Computed values

MgTiW(PO$_{4}$)$_{3}$ [Cc]
functional: r2SCAN+U
average Bader charge of Mg: 1.80 e
average Bader charge of Ti: 2.16 e
average Bader charge of W: 2.64 e
average Bader charge of P: 3.91 e
average Bader charge of O: -1.53 e

hcp Co [P63/mmc], (10-10) surface
functional: DFT (r2SCAN)
surface energy: 2.4 J m⁻²
measured: Co (β (HCP), P63/mmc): mean surface energy 2.1 J/m²

HZO [Pc], tungsten-gallium pair (WHf–GaHf), ordered alloy structure
functional: hybrid DFT (HSE06)
remark: a level of Ga_Hf–W_Hf may be missing
binding energy of the complex (E$_{F}$ = E$_{v}$ + E$_{g}$/2, positive means attraction): 0.69 eV
binding energy of the complex (neutral defects, positive means attraction): 3.00 eV

CdZn4Se2Te3 [R3m], +2% uniaxial strain along [1-100]
functional: hybrid DFT (HSE06)
lattice parameter a: 4.330 Å
unit-cell parameter c: 52.48 Å
ρ: 5.421 g/cm3
mean NN distance: 2.578 Å
shortest center-to-vertex distance in the Te coordination polyhedron: 2.645 Å
longest Te bond length in the first coordination shell: 2.808 Å

AgGe$_{3}$Te$_{4}$ [Imm2]
functional: r2SCAN+rVV10
electronic density of states at the Fermi level N(E$_{F}$): 0.38 per eV per atom

CaTeO3 [P21]
functional: DFT (r2SCAN)
Fröhlich polaron constant α of conduction electrons: 6.07
valence-band Fröhlich constant: 7.09
average energy of the polar longitudinal-optic modes: 43 meV

LaAu3Ge [Cm]
functional: DFT (r2SCAN)
free-carrier plasma energy without interband screening: 4.47 eV
lowest bare plasma energy over all polarisations: 4.28 eV
lowest plasmon frequency: 11.19 eV
−ε′/ε″ (633 nm): 0.59
solar absorptance of an opaque sample: 39 %
visible light transmittance of a 10 nm film: 29 %

barium manganese fluoride [Cmc2$_{1}$]
functional: PBEsol+U
elastic constant C$_{11}$: 140 GPa
elastic constant C$_{12}$: 37.6 GPa
elastic constant C$_{13}$: 57.8 GPa
elastic constant C$_{22}$: 67.5 GPa
elastic constant C$_{23}$: 39.7 GPa
elastic constant C$_{33}$: 67.2 GPa

BaRuO$_{4}$ [P2$_{1}$/c]
functional: DFT (r2SCAN)
elastic constant C$_{46}$: -4.3 GPa

NiRhGe [Pnma]
functional: DFT (r2SCAN)
interband part of Im ε(ω) at a photon energy of 3 eV: 15
interband part of Im ε(ω) at a photon energy of 5 eV: 8.2

CaCu5-type ThIr$_{5}$
functional: DFT (r2SCAN)
worst-axis resistivity scaling figure of merit ρ$_{0}$ × λ: 10.6 ×10⁻¹⁶ Ω m²

MgHg$_{2}$Cd$_{2}$Te$_{5}$ [I-4m2], neutral vacant cadmium site (VCd), Cd-rich
functional: r2SCAN+rVV10
ΔE$_{f}$: 2.5 eV

RbK2TeH [P4/mmm]
functional: DFT (PBEsol)
static dielectric constant: 12

KNiAsCl$_{6}$ [P312]
functional: r2SCAN+U+rVV10
average volume of potassium atoms by Bader partitioning: 21.7 Å³
average volume of nickel atoms by Bader partitioning: 10.2 Å³
average volume of arsenic atoms by Bader partitioning: 14.0 Å³
average volume of chlorine atoms by Bader partitioning: 30.9 Å³

Ba2SrPbTe3S [Pm]
functional: DFT (PBEsol)
atomic volume: 36 A^3/atom

Sc6IrPd5 [Cmmm]
functional: DFT (r2SCAN)
wavelength of the reflectance dip: 420 nm
reflectance at the local minimum of the reflection spectrum: 24 %

Zn2SiO4-III [Pnma], F on O's site, site 8d at 0.16 0.55 0.8, in the growth that favours it most
functional: r2SCAN with HSE06 band edges
remark: further charges may be stable
energy of defect formation with the Fermi level at the gap centre: -0.03 eV

μ-Nb$_{6}$Fe$_{7}$ [R-3m], Fe–Nb antisite pair, charge: 0
functional: DFT (r2SCAN)
defect formation energy E$_{form}$ of a closely spaced antisite pair: 0.50 eV

HfCuAu [P4/mmm]
functional: DFT (r2SCAN)
Weiss temperature θ$_{W}$: 89 K

Tl$_{2}$Mo$_{7}$O$_{22}$ [C2/c]
functional: r2SCAN shifted to the HSE06 gap
RI (long-wavelength limit): 2.19
optical dielectric constant: 4.80
real part of the complex refractive index at 589 nm: 2.28
optical anisotropy Δn in the long-wavelength limit: 0.093
birefringence at 589 nm: 0.104
Abbe coefficient: 19

Cs$_{2}$Cd$_{2}$SPo$_{2}$ [C2/m], (010) slab, t$_{film}$ = 7.1 Å
functional: r2SCAN+rVV10
E$_{vac}$ − E$_{VBM}$: 4.5 eV

LaRh$_{2}$ZnSi [P4/nmm]
functional: DFT (r2SCAN)
absorption cross section per particle volume (C$_{abs}$/V) for a small sphere immersed in water, 400 to 700 nm: 14 μm²/μm³
absorption cross section per particle volume (C$_{abs}$/V) for a small sphere immersed in water, 700 to 1350 nm: 5.2 μm²/μm³

C$_{20}$H$_{32}$O$_{6}$ [C2]
functional: r2SCAN+rVV10 shifted to the HSE06 gap
589 nm index of refraction with vibration direction approximately normal to (100): 1.55
n$_{b}$(589 nm): 1.60
principal index of refraction at λ = 589 nm with vibration direction 8° from c: 1.69

ScCoPtGa [F-43m]
functional: DFT (r2SCAN)
Fermi-level DOS projected onto Sc 3d orbitals (per eV per Sc atom): 0.35
Fermi-level DOS projected onto Co 3d orbitals (per eV per Co atom): 0.20
Fermi-level DOS projected onto Pt 5d orbitals (per eV per Pt atom): 0.11
Fermi-level DOS projected onto Ga 4s orbitals (per eV per Ga atom): 0.027
Fermi-level DOS projected onto Ga 4p orbitals (per eV per Ga atom): 0.21